Calculated properties

K2CdBr2F2 (I4/mmm, tetragonal) was studied in r2SCAN+rVV10 shifted to the HSE06 gap, where its refractive index perpendicular to the c axis at 589 nm equals 1.66 and its nc(589 nm) equals 1.76.
(NH4)2(N2H6)(SO4)2 (P-1, triclinic) was studied in r2SCAN+rVV10 shifted to the HSE06 gap, where its refractive index at 34° from [001] at a wavelength of 589 nm equals 1.57, its index of refraction at 52° to the a-axis for a wavelength of 589 nm equals 1.58 and its RI at 589 nm (vibration direction 29° from b) equals 1.60.